Simulation summary

## CuAg<sub>2</sub>AsSe<sub>4</sub> [I-4, no. 82]
HSE results
electron band mass: 0.09 mₑ

## ordered RuSi<sub>0.5</sub>Ge<sub>0.5</sub> [P-3m1, no. 164], 3 + 3 superlattice
r²SCAN results
volume per atom: 13 Å3/atom